{"formula": "tin(IV) fluoride (SnF₄)", "sg": "I4/mmm", "xc": "r2SCAN+rVV10", "density [g/cm³]": 5.11, "energy above competing phases [meV/atom]": -556, "cohesive energy [eV/atom]": 4.08, "measured": "density 4.78 g/cm³ (292 K), cohesive energy 3.69 eV per atom (heats of formation)"}
{"formula": "Y₁₂Ni₃Zn₄", "sg": "R3", "xc": "r2SCAN+rVV10", "density [g/cm³]": 5.33, "energy above competing phases [meV/atom]": 52, "cohesive energy [eV/atom]": 4.11, "states at Fermi level [per eV per atom]": 0.51}